Task: estimate the HSE06 result for NaBi$_{2}$FeO$_{6}$ (space group R3, No. 146).
Answer: calculated E$_{g}$ (direct) 1.74 eV and calculated energy gap including spin-orbit interaction 1.55 eV

Task: estimate the HSE06 result for Y$_{2}$CoF$_{8}$ (space group C2/m, No. 12).
Answer: calculated E$_{g}$ (direct) 5.10 eV